LiLa4AuO8 (Cmmm)
functional: r²SCAN
hole Frohlich coupling: 6.69
mean longitudinal polar phonon: 57 meV

TaPd2 (Immm), uniaxial strain ∥ [001]: -0.75%
functional: PET-OMat-S (machine-learned potential)
lowest optical phonon at the zone centre (negative if imaginary): 113.2 cm⁻¹